Compound & Symmetry & Case & Method & Remark & ΔE‡_diss from H$_2$(g) (r²SCAN) [eV] \\
\hline
YB2C2 & P4/mbm & (001) surface & the study of a molecule's splitting in DFT (r2SCAN, on a path from the gas that only a learned potential relaxed) & on (001) & 0 \\